| formula | symmetry | method | remark | result |
|---|---|---|---|---|
| tetragonal MnCoB2 | I-4m2, no. 119 | GGA-PBEsol | - | unit cell volume (Z = 4) 124.8 Å³ |
| hexagonal SrNi3Si2 | P6/mmm, no. 191 | GGA-PBEsol | - | unit cell volume 86.84 Å³; number of formula units Z 1 |
| monoclinic SrMg2Al2 | Cm, no. 8 | PET-OMat-S (machine-learned potential) | - | unit cell volume 520.4 Å³; number of atoms in the cell 20 |
| A15 Nb3Al | - | OFR2 | - | unit cell volume 138.0 Å³; number of formula units Z 2; volume per atom 17.25 Å³ |
| monoclinic YSc2In2N5 | C2/m, no. 12 | GGA-PBE | - | unit cell volume 255.8 Å³; number of atoms in the cell 20 |
| trigonal InGaP2 | P3m1, no. 156 | GGA-PBE | - | unit cell volume 95.15 Å³; number of atoms in the cell 4 |
| trigonal ScGaN2 | P3m1, no. 156 | GGA-PBE | - | unit cell volume 52.91 Å³; number of formula units Z 1 |
| ScSbS2 | C2/c | r²SCAN | - | unit cell volume 381.2 Å³; number of formula units Z 4 |
| orthorhombic WZrSiGe | Pmm2, no. 25 | GGA-PBEsol | - | unit cell volume (Z = 2) 132.7 Å³ |
| hexagonal CrAu2 | P63/mmc, no. 194 | SevenNet-l3i5 (machine-learned potential) | not the ground state; doubtful: it relaxed to a cell whose proportions differ from the given one's by over 8% | unit cell volume 96.60 Å³; number of formula units Z 2 |
| trigonal MgCd2ZnSe4 | P3m1, no. 156 | SevenNet-l3i5 (machine-learned potential) | - | unit cell volume 221.4 Å³; number of formula units Z 1; volume per atom 27.68 Å³ |
| NaCl-type SrO | - | LDA | - | unit cell volume (8 atoms) 129.9 Å³; volume per atom 16.24 Å³ |